First-principles data

| Formula | Space group | Method | Average of the 2 shortest interatomic distances from the Co site [Å] |
|---|---|---|---|
| HgCoBa2O4 | P2/m | DFT (PBEsol) | 1.716 |